Crystal, Symmetry, Theory, r2SCAN maximum zone-center phonon frequency without the nonanalytic correction [1/cm], "r²SCAN minimum phonon frequency (negative if imaginary, otherwise set to 0) [1/cm]", r2SCAN frequency of the lowest optical mode at Γ (negative values denote imaginary frequencies) [1/cm], Upper limit of the r2SCAN phonon spectrum [1/cm], "Lowest cell-doubling phonon frequency (r2SCAN, negative if imaginary) [1/cm]"
Na3InF6, P21/c, "r²SCAN, harmonic", 499, -42, -15, 530, -42